We ran r²SCAN on alpha-HgS and found that its hole density-of-states effective mass is 4.871 m_0 and its vertical energy spacing from the valence band edge to the next band below is 0.10 eV.